r²SCAN gives niobium vanadium ruthenium carbide (NbVRuC) (#187) a unit-cell volume of 100.5 Å³ and a number of atoms in the cell of 8.